First-principles data

| Compound | Space group | Theory | Remark | Result |
|---|---|---|---|---|
| PuSrRb2Br8 | No. 10 | r2SCAN+rVV10 | - | magnetic moment 0.00 μB per formula unit |
| FeNi12O13 | No. 87 | r2SCAN+U | - | net moment 0.00 μB/formula unit |
| Ga2Pd3Ba | No. 74 | r2SCAN | - | net magnetisation per formula unit 0.00 μ_B |
| TbB12 | Fm-3m | r2SCAN | 4f moments left out | total magnetic moment per formula unit 0.00 μB |